First-principles data

r²SCAN gives Sn2TaSe4Te2 (space group C2/m) a unit-cell volume of 532.0 Å³ and a number of formula units Z of 2.
PET-OMat-S (machine-learned potential) predicts that cubic perovskite TiBaO3 has a volume of the unit cell of 65.62 Å³, a number of atoms in the cell of 5 and a volume per atom of 13.12 Å³.
GGA-PBEsol gives silver subfluoride (Ag2F) (space group No. 164) a unit-cell volume (3 atoms) of 43.14 Å³.
PBE+D3(BJ) gives AlIn2As3 (space group No. 156) a conventional cell volume of 159.9 Å³ and a number of formula units Z of 1.
GGA-PBEsol predicts that GaFeZr (space group No. 189) has a cell volume V of 136.0 Å³, a number of atoms in the cell of 9 and a volume per atom of 15.11 Å³.
r²SCAN gives BaAu2Te2 (space group I4/mmm) a cell volume V (Z = 2) of 286.5 Å³.
r²SCAN predicts that LuScSi2O7 (space group C2) has a volume of the unit cell (22 atoms) of 264.9 Å³ and a volume per atom of 12.04 Å³.
GGA-PBE predicts that Cd2HgI6 (space group No. 22) has a unit cell volume (72 atoms) of 5941 Å³ and a volume per atom of 82.52 Å³.
PET-OMat-S (machine-learned potential) predicts that Ga2Cr3V3 (space group No. 25) has a cell volume of 103.1 Å³ and a number of formula units Z of 1.
r²SCAN gives Cd4Ca13O17 (space group No. 123) a unit cell volume of 487.6 Å³ and a number of formula units Z of 1.
r²SCAN predicts that eta-InCu2 has a volume of the unit cell (6 atoms) of 89.46 Å³ and a volume per atom of 14.91 Å³.
r²SCAN predicts that V7Mo (space group I4/mmm) has a cell volume V of 217.0 Å³ and a number of atoms in the cell of 16.
AM05 predicts that CLYC (YLiCs2Cl6) has a unit cell volume (40 atoms) of 1165 Å³.
TPSS gives cubic perovskite SnBaO3 a volume of the unit cell (Z = 1) of 71.87 Å³ and a volume per atom of 14.37 Å³.
GGA-PBEsol gives Ti2PbCaO6 (space group No. 25) a unit-cell volume (10 atoms) of 125.6 Å³.
PET-OMAD-S (machine-learned potential) gives Pb3S2Se (space group I4/mmm) a cell volume V (12 atoms) of 319.8 Å³.
MACE-MPA-0+D3(BJ) (machine-learned potential) gives AgH (space group P63mc) a cell volume (Z = 2) of 43.79 Å³.
PET-OMat-S (machine-learned potential) predicts that WTa3O8 (space group No. 65) has a cell volume of 293.8 Å³, a number of formula units Z of 2 and a volume per atom of 12.24 Å³.
PBE+D3(BJ) predicts that AsBiSe2Te (space group No. 160) has a cell volume (hexagonal axes) of 398.9 Å³, a number of formula units Z of 3 and a volume per atom of 26.59 Å³.
r²SCAN gives MoCs2Br5 (space group No. 123) (remark: not the ground state) a unit cell volume (8 atoms) of 319.6 Å³.
r²SCAN+rVV10 gives C7H7FN2S (space group P21/c) a conventional cell volume (72 atoms) of 734.4 Å³.
r²SCAN predicts that KI3O8 (space group No. 113) has a unit cell volume (Z = 2) of 436.8 Å³.
r²SCAN+rVV10 predicts that C16H12CoN6S2 (space group C2/c) has a volume of the conventional unit cell of 1643 Å³ and a number of formula units Z of 4.
LAK gives nickelphosphide (Ni3P) a unit-cell volume (Z = 8) of 353.6 Å³ and a volume per atom of 11.05 Å³.